Calculated properties

Task: estimate the DFT (r2SCAN) result for NpLi$_6$O$_6$ (R$\bar{3}$m, rhombohedral).
Answer: E$_{form}$ -2.5 eV/atom

Q: What does r²SCAN + SOC give for holes in low-temperature GeS$_2$ (Fdd2, orthorhombic) (remark: The holes are so heavy that they may hop rather than move in bands, which the calculation assumes)?
A: The S (600 K, doping 1e+18 cm⁻³) is 812 μV/K, the S (600 K, doping 1e+19 cm⁻³) is 614 μV/K, the S (600 K, doping 1e+20 cm⁻³) is 416 μV/K and the S (600 K, doping 1e+21 cm⁻³) is 218 μV/K.